{"formula": "Al(OH)2At·2H2O", "sg": "C2/c, No. 15", "xc": "r2SCAN+rVV10", "constant-volume heat capacity at 50 K [J/(mol K)]": 37, "constant-volume heat capacity at 100 K [J/(mol K)]": 70, "constant-volume heat capacity at 200 K [J/(mol K)]": 128, "constant-volume heat capacity at 298 K [J/(mol K)]": 166, "constant-volume heat capacity at 600 K [J/(mol K)]": 216, "constant-volume heat capacity at 1000 K [J/(mol K)]": 242}
{"formula": "MnScO3", "sg": "P21/c, No. 14", "xc": "r2SCAN+U", "vibrational entropy at 50 K [J/(mol K)]": 4.0, "vibrational entropy at 100 K [J/(mol K)]": 17.5, "vibrational entropy at 200 K [J/(mol K)]": 54.0, "vibrational entropy at 298 K [J/(mol K)]": 87.5, "vibrational entropy at 600 K [J/(mol K)]": 162.5, "vibrational entropy at 1000 K [J/(mol K)]": 223.5}